Calculated properties

We ran r²SCAN+U+rVV10 on Fr3V2Br9 (P6_3/mmc) and found that its phonon entropy S_ph(50 K) is 154 J/(mol K), its phonon entropy S_ph(100 K) is 321 J/(mol K), its phonon entropy S_ph(200 K) is 533 J/(mol K), its phonon entropy S_ph(298 K) is 668 J/(mol K), its phonon entropy S_ph(600 K) is 907 J/(mol K) and its phonon entropy S_ph(1000 K) is 1085 J/(mol K).
We ran r²SCAN+rVV10 on NiMnTeS (R3m) and found that its phonon entropy S_ph(50 K) is 18.4 J/(mol K), its phonon entropy S_ph(100 K) is 49.2 J/(mol K), its phonon entropy S_ph(200 K) is 101.2 J/(mol K), its phonon entropy S_ph(298 K) is 136.8 J/(mol K), its phonon entropy S_ph(600 K) is 204.0 J/(mol K) and its phonon entropy S_ph(1000 K) is 254.4 J/(mol K).
When Sr2CaSe3 (Immm) is calculated with r²SCAN+rVV10, the phonon entropy S_ph(50 K) is 25.8 J/(mol K), the phonon entropy S_ph(100 K) is 85.2 J/(mol K), the phonon entropy S_ph(200 K) is 173.4 J/(mol K), the phonon entropy S_ph(298 K) is 230.4 J/(mol K), the phonon entropy S_ph(600 K) is 333.0 J/(mol K) and the phonon entropy S_ph(1000 K) is 409.2 J/(mol K).
We ran r2SCAN meta-GGA on RhSbO4 (P2_1/c) and found that its phonon entropy S_ph(50 K) is 3.6 J/(mol K), its phonon entropy S_ph(100 K) is 19.2 J/(mol K), its phonon entropy S_ph(200 K) is 60.6 J/(mol K), its phonon entropy S_ph(298 K) is 98.4 J/(mol K), its phonon entropy S_ph(600 K) is 184.8 J/(mol K) and its phonon entropy S_ph(1000 K) is 256.8 J/(mol K).
We ran r2SCAN meta-GGA on Ca4SiP4 (P4_2/nmc) and found that its phonon entropy S_ph(50 K) is 14.4 J/(mol K), its phonon entropy S_ph(100 K) is 65.7 J/(mol K), its phonon entropy S_ph(200 K) is 170.1 J/(mol K), its phonon entropy S_ph(298 K) is 246.6 J/(mol K), its phonon entropy S_ph(600 K) is 395.1 J/(mol K) and its phonon entropy S_ph(1000 K) is 507.6 J/(mol K).
When Sr2BN2I (P21/m) is calculated with r2SCAN meta-GGA, the phonon entropy S_ph(50 K) is 29.4 J/(mol K), the phonon entropy S_ph(100 K) is 72.0 J/(mol K), the phonon entropy S_ph(200 K) is 135.0 J/(mol K), the phonon entropy S_ph(298 K) is 179.4 J/(mol K), the phonon entropy S_ph(600 K) is 268.8 J/(mol K) and the phonon entropy S_ph(1000 K) is 340.2 J/(mol K).
We ran r²SCAN+rVV10 on BaAg2SiSe2S2 (C2) and found that its phonon entropy S_ph(50 K) is 60.8 J/(mol K), its phonon entropy S_ph(100 K) is 135.2 J/(mol K), its phonon entropy S_ph(200 K) is 240.8 J/(mol K), its phonon entropy S_ph(298 K) is 312.0 J/(mol K), its phonon entropy S_ph(600 K) is 445.6 J/(mol K) and its phonon entropy S_ph(1000 K) is 545.6 J/(mol K).
When PdGeF6 (P-31c) is calculated with r2SCAN meta-GGA, the phonon entropy S_ph(50 K) is 13.6 J/(mol K), the phonon entropy S_ph(100 K) is 47.2 J/(mol K), the phonon entropy S_ph(200 K) is 118.4 J/(mol K), the phonon entropy S_ph(298 K) is 177.6 J/(mol K), the phonon entropy S_ph(600 K) is 300.8 J/(mol K) and the phonon entropy S_ph(1000 K) is 399.2 J/(mol K).